Task: estimate the HSE06+SOC result for electrons in La2Zr2O7 [Cmc21].
Answer: thermoelectric power (TEP) at 600 K with doping of 1e+18 per cubic centimetre -625 μV/K, thermoelectric power (TEP) at 600 K with doping of 1e+19 per cubic centimetre -426 μV/K, thermoelectric power (TEP) at 600 K with doping of 1e+20 per cubic centimetre -231 μV/K and thermoelectric power (TEP) at 600 K with doping of 1e+21 per cubic centimetre -52 μV/K

Q: What does r2SCAN meta-GGA give for eta-carbide-type Ti3Zn3O (remark: metallic, and in good metals electrons carry most of the heat)?
A: The κ_el at room temperature from the Wiedemann–Franz relation is 6.1 W/mK, the B/G is 1.55, the longitudinal wave speed c_L is 6.57 km/s, the speed of sound (transverse waves) is 3.87 km/s, the average elastic wave velocity v_m is 4.29 km/s, the Debye temperature (Θ_D) is 540 K and the theoretical minimum κ_L is 1.4 W/mK.

Task: estimate the HSE06 hybrid DFT result for a random alloy of Ba5NbTa3O15 [P-3m1].
Answer: calculated band-gap energy 4.33 eV

Q: What does r2SCAN+rVV10 give for LiSrAs [No. 62]?
A: The E_form is -1.22 eV/atom.

Q: What does r2SCAN+rVV10 give for the (110) surface of MgHg2CdS4 [I-42m] (ending in MgCdS2 over Hg2S2, from the bulk band edges)?
A: The surface ionization potential is 5.99 eV.

Task: estimate the DFT (PBEsol) result for IrAuSn4 [No. 123] (remark: without LO-TO splitting).
Answer: maximum zone-center phonon frequency (no LO-TO splitting) 174 1/cm

Task: estimate the r2SCAN meta-GGA result for Pb2ZrTiO6 [No. 99].
Answer: hydrostatic pressure coefficient of the energy gap -0.2 meV/GPa, calculated band-gap deformation potential dE_g/d ln V 0.01 eV and bulk modulus (K) 96.0 GPa
Experiment gives PbZr0.5Ti0.5O3 (alloy) a bulk modulus of 76 GPa (ceramic, sample possibly porous).

Q: What does r2SCAN+rVV10 with HSE06 band edges give for an Er-for-Bi substitution (Er_Bi) in α-Bi2O2(SeO3) (8d site (0.11, 0.09, 0.47), growth conditions most favorable to the defect)?
A: The E_form (E_F at midgap) is -0.01 eV.

Task: estimate the r2SCAN+rVV10 result for Sr2GeSbAs [P21/m].
Answer: size of the Sb NMR quadrupolar coupling C_Q 344 MHz, highest nuclear quadrupole resonance frequency of antimony 94.2 MHz, zz component of the As electric-field-gradient tensor in its principal axis system 18.4 ×10²¹ V/m², EFG asymmetry (As) 0.10, size of the As NMR quadrupolar coupling C_Q 138 MHz and highest nuclear quadrupole resonance frequency of arsenic 69.2 MHz

Q: What does r2SCAN meta-GGA give for Sr2NiAuN [No. 123]?
A: The Sr 4d partial density of states at the Fermi level per eV per Sr atom is 0.36, the Ni 3d partial density of states at the Fermi level per eV per Ni atom is 0.74, the Au 5d partial density of states at the Fermi level per eV per Au atom is 0.023 and the N 2p partial density of states at the Fermi level per eV per N atom is 0.37.

Q: What does r2SCAN with the coupling to phonons give for LiSc2O3 [No. 164] (spin-orbit: if heavy)?
A: The electronic heat capacity coefficient calculated with r2SCAN, after any correction for spin-orbit interaction is 7.82 mJ/(mol K²).

Q: What does r2SCAN meta-GGA give for P substituting for O (site 1 of 3) in Mg3V2O8 [Cmce] (1 in 16)?
A: The a-axis lattice constant is 6.146 Å, the b is 11.70 Å, the c-axis length is 8.545 Å, the average nearest-neighbor distance at the doped site is 2.167 Å and the lattice volume change on a per-atom basis is 7.410 %.

Task: estimate the r2SCAN meta-GGA result for YCoAl11 [C2/m].
Answer: ε_2 at 0.5 eV excluding the intraband (Drude) term 157, ε_2 at 0.75 eV excluding the intraband (Drude) term 100, ε_2 at 1 eV excluding the intraband (Drude) term 72, ε_2 at 1.25 eV excluding the intraband (Drude) term 56, ε_2 at 1.5 eV excluding the intraband (Drude) term 42 and ε_2 at 2 eV excluding the intraband (Drude) term 31

Task: estimate the r2SCAN meta-GGA result for Sr2PtAgZn6 [No. 12].
Answer: number of electrons in occupied 5d states per Pt atom 9.4, normalized first moment of the occupied Pt 5d projected density of states about E_F -3.16 eV, number of electrons in occupied 4d states per Ag atom 9.9, normalized first moment of the occupied Ag 4d projected density of states about E_F -5.18 eV, number of electrons in occupied 3d states per Zn atom 10 and normalized first moment of the occupied Zn 3d projected density of states about E_F -7.61 eV

Q: What does r2SCAN meta-GGA give for Ba2Pd6SiP [No. 166] (remark: metallic, and in good metals electrons carry most of the heat)?
A: The B/G is 3.57, the longitudinal wave speed c_L is 4.20 km/s, the speed of sound (transverse waves) is 1.90 km/s, the average elastic wave velocity v_m is 2.14 km/s, the Debye temperature (Θ_D) is 232 K and the theoretical minimum κ_L is 0.59 W/mK.

Task: estimate the HSE06+SOC result for electrons in Sr2Bi2O7 [Imma].
Answer: thermoelectric power (TEP) at 900 K with doping of 1e+18 per cubic centimetre -488 μV/K, thermoelectric power (TEP) at 900 K with doping of 1e+19 per cubic centimetre -292 μV/K and thermoelectric power (TEP) at 900 K with doping of 1e+20 per cubic centimetre -122 μV/K